Computed values

| Formula | Space group | Case | Method | Remark | Result |
|---|---|---|---|---|---|
| MnPd7 | Fm-3m | double counting: fixed, bands: r2scan, kelvin: 600 | r2SCAN+DMFT at 600 K with a fixed double counting | - | relative DMFT spectral weight of the magnetic ions at the poorer gap edge (taken as 0 for no gap or a gap set by a wide band) 0.00 %; DMFT lasting moment m averaged over the Mn sites 4.24 μ_B |
| Rb₂LiAs | Cmcm | - | r2SCAN+rVV10 shifted to the HSE06 gap | - | refractive index along the a axis at 589 nm 2.86; b-axis refractive index at 589 nm 2.92; n (E ∥ c, λ = 589 nm) 2.91 |
| Ca₃PdAg₃ | C2/m | - | r2SCAN | - | average Bader volume per Ca atom 15.4 Å3; average Bader volume per Pd atom 27.5 Å3; average Bader volume per Ag atom 32.4 Å3 |
| Na₃LiBe₂F₈ | P2₁/c | - | r2SCAN | - | per-atom electron population of the occupied F(2p) states 5.7; band center ε_2p − E_VBM of occupied F states -1.35 eV |
| Sc₂H₂FBr₃ | P3m1 | - | PET-MAD-S 1.6+D3(BJ) (machine-learned potential) | - | Voigt–Reuss–Hill shear modulus 24.87 GPa; VRH-averaged elastic modulus E 62.66 GPa; elastic stiffness constant C11 147.2 GPa; elastic stiffness constant C12 48.16 GPa; elastic stiffness constant C13 9.51 GPa; elastic stiffness constant C33 44.19 GPa |
| CaMg9Au3 | C2/m | - | r2SCAN | - | mean Bader effective charge Q_B of Ca 1.33 e; mean Bader effective charge Q_B of Mg 1.12 e; mean Bader effective charge Q_B of Au -3.81 e |
| non-crystalline C₅₂Si₃₆H₁₂ (mass density 2.365 g cm⁻³) | - | - | r2SCAN+rVV10 | a learned potential made the glass; this method failed its lab check; its conductivities tend to be low | 600 K thermal conductivity by the Allen-Feldman (AF) method 1.24 W/m-K |
| CaRh₃ | C2/m | - | r2SCAN | - | perceptual lightness L* 86; a* value -1; colour coordinate b* 4; C* value in CIELAB color space 4 |
| Cu₂NpI₆ | C2/m | - | r2SCAN+U+rVV10 | - | per-atom electron population of the occupied Cu(3d) states 9.8; Cu 3d-band center vs. E_F (occupied states) -2.49 eV; per-atom electron population of the occupied Np(6d) states 2.1; per-atom electron population of the occupied Np(5f) states 4.1; Np 5f-band center vs. E_F (occupied states) -1.05 eV; per-atom electron population of the occupied I(5p) states 5.2 |
| Ag₂Cu₂O₃ | I4₁/amd | at 600 K | r2SCAN | - | cubic-to-harmonic force ratio in percent at classical thermal displacements 29; percent of heat-carrying phonon scattering due to four-phonon processes 23; percentage contribution of tunneling to thermal conductivity 18 |
| BaGe₂O₅ (barium digermanate) | C2/c | - | PBEsol | - | lowest optical-branch frequency at the BZ center (negative for an imaginary mode) 21.90 1/cm; mean clamped-ion dielectric constant 4.162; static refractive index n(0) averaged over directions 2.040 |
| Li₄As₂O₇ (lithium pyroarsenate) | P1̄ | - | r2SCAN | - | electron effective mass 0.63 m₀ |
| Sr(OH)₂ (strontium hydroxide) | Pnma | Sr-site vacancy | r2SCAN with HSE06 band edges | further charges may be stable | number of unpaired spins in charge state +3 1; number of unpaired spins in charge state +2 2; number of unpaired spins in charge state +1 1; number of unpaired spins in charge state -1 1; number of unpaired spins in charge state -2 0.00 |
| La₂YSn | P4/mmm | - | r2SCAN | - | intraband plasma frequency 3.52 eV; RMS Fermi velocity 3.87 ×10⁵ m/s; bulk resistivity × electron mean free path 16.0 ×10⁻¹⁶ Ω m²; lowest free-carrier plasma energy 3.44 eV; maximum plasma frequency 3.69 eV; ρ_0λ along the best axis 14.6 ×10⁻¹⁶ Ω m² |
| CsTl₂BiBr₆ | R3 | - | r2SCAN+rVV10 shifted to the HSE06 gap | - | long-wavelength refractive index 2.01; ε_∞ 4.05; refractive index at 589 nm 2.10; long-wavelength birefringence 0.014; refractive-index anisotropy at 589 nm 0.016; Abbe value 15 |
| (NH₄)₂MoF₆ | P3̄m1 | - | r2SCAN+U+rVV10 | - | electron effective mass 11.00 m₀ |
| C₂₂H₁₆F₆O₂S₂ | P1̄ | - | r2SCAN+rVV10 | - | elastic constant C45 -1.5 GPa; elastic constant C46 -1.0 GPa; elastic constant C56 3.2 GPa |
| LiPbGdSe₃ | C2/m | - | r2SCAN+rVV10 | - | computed direct gap E_g^dir 1.73 eV; computed band-gap energy (incl. SOC) 1.51 eV |
| AgHfTeO₆ | C2/c | - | r2SCAN | - | Weiss temperature -92 K |
| NiSb/a-Al₂O₃ interface | - | - | r2SCAN | a learned potential made the glass; this method failed a lab check: effective work function on HfO₂ | effective work function (EWF) 4.719 eV |
| Mg₃HgS₂SeTe | Cm | - | HSE06 | - | electron effective mass 0.19 m₀ |
| LiBa₂GaS₄ | P2₁/m | - | r2SCAN+rVV10 | - | mean Bader effective charge Q_B of Li 0.88 e; mean Bader effective charge Q_B of Ba 1.50 e; mean Bader effective charge Q_B of Ga 1.30 e; mean Bader effective charge Q_B of S -1.30 e |
| K₂Cu₂US₄ | C2/m | - | r2SCAN | - | energy above the convex hull 0.0 meV per atom; cohesive energy E_c 4.29 eV atom⁻¹; calculated density 4.71 g cm⁻³; spin-orbit-corrected formation energy per atom -1.308 eV atom⁻¹ |
| K2Y2ZrS6 | C2/m | - | r2SCAN+rVV10 | - | computed E_gap 2.24 eV |